Calculated properties

| formula | symmetry | functional | mean Zn Bader volume [Å^3] | mean In Bader volume [Å^3] | mean F Bader volume [Å^3] |
|---|---|---|---|---|---|
| Zn2InF8 | No. 2 | r2SCAN+rVV10 | 8.4 | 11.0 | 13.9 |